{"formula": "CdGaSbSe", "sg": "R3m", "xc": "PET-OMAD-S (machine-learned potential)", "cell volume (hexagonal axes) [Å³]": 339.8, "number of formula units Z": 3}
{"formula": "SbAlO3", "sg": "R3m", "xc": "DFT (PBEsol)", "cell volume (hexagonal axes) [Å³]": 169.0, "number of formula units Z": 3, "volume per atom [Å³]": 11.26}
{"formula": "ordered W0.5Mo0.5N", "sg": "No. 58", "xc": "DFT (PBE)", "cell volume (8 atoms) [Å³]": 81.24}
{"formula": "Na2SnZrSeS3", "sg": "No. 6", "xc": "hybrid DFT (HSE06)", "cell volume (8 atoms) [Å³]": 183.1, "volume per atom [Å³]": 22.88}
{"formula": "BaSnO3", "sg": "No. 194", "xc": "DFT (r2SCAN)", "cell volume (60 atoms) [Å³]": 862.8, "volume per atom [Å³]": 14.38}
{"formula": "C14 ScFe2", "xc": "DFT (PBEsol)", "cell volume (Z = 4) [Å³]": 159.4}
{"formula": "InBPSb", "sg": "No. 156", "xc": "rSCAN", "cell volume (4 atoms) [Å³]": 86.79}
{"formula": "Sr2MgN6C6O6", "sg": "No. 148", "xc": "DFT (PBEsol)", "cell volume (hexagonal axes, Z = 3) [Å³]": 662.4, "volume per atom [Å³]": 10.51}
{"formula": "paraelectric LiTaO3", "xc": "MACE-MPA-0 (machine-learned potential)", "cell volume (hexagonal axes, 30 atoms) [Å³]": 328.5}
{"formula": "LuBiO4", "sg": "No. 125", "xc": "HSE06+D3", "cell volume (Z = 2) [Å³]": 147.4}
{"formula": "Y5Ge3C", "sg": "No. 193", "xc": "DFT (PBEsol)", "cell volume (18 atoms) [Å³]": 391.9}
{"formula": "Ca3RuCu2", "sg": "I41/amd", "xc": "DFT (r2SCAN)", "cell volume [Å³]": 3421, "number of formula units Z": 24}
{"formula": "FeS", "sg": "No. 136", "xc": "r2SCAN+rVV10", "cell volume (8 atoms) [Å³]": 148.7}
{"formula": "Hf2RuZn", "sg": "No. 123", "xc": "DFT (r2SCAN)", "cell volume [Å³]": 69.24, "number of atoms in the cell": 4}
{"formula": "In2AsSb", "sg": "No. 160", "xc": "SevenNet-l3i5 (machine-learned potential)", "cell volume (hexagonal axes) [Å³]": 794.2, "number of formula units Z": 6}
{"formula": "MgAu2Al", "sg": "No. 194", "xc": "PET-OMat-S (machine-learned potential)", "cell volume (8 atoms) [Å³]": 146.5}
{"formula": "AgHgAsS3", "sg": "No. 9", "xc": "DFT (r2SCAN)", "cell volume (24 atoms) [Å³]": 544.2, "volume per atom [Å³]": 22.67}
{"formula": "PdGeS3", "sg": "No. 12", "xc": "r2SCAN+rVV10", "cell volume (Z = 4) [Å³]": 427.0}
{"formula": "Heusler Co2TiGa", "xc": "r2SCAN+D4", "cell volume (Z = 4) [Å³]": 195.0, "volume per atom [Å³]": 12.19}
{"formula": "Ti2NbAu", "sg": "P4/mmm", "xc": "TM", "cell volume [Å³]": 67.13, "number of formula units Z": 1}
{"formula": "KMgAuSe2", "sg": "No. 13", "xc": "optB88-vdW", "cell volume [Å³]": 274.2, "number of atoms in the cell": 10}
{"formula": "In2Ga2P3As", "sg": "No. 35", "xc": "r2SCAN+SOC", "cell volume [Å³]": 376.2, "number of formula units Z": 2}
{"formula": "β-GaAlO3", "sg": "No. 12", "xc": "DFT (PBE)", "cell volume [Å³]": 204.0, "number of formula units Z": 4}
{"formula": "FrUO3F", "sg": "No. 74", "xc": "r2SCAN+D4", "cell volume [Å³]": 549.1, "number of atoms in the cell": 24}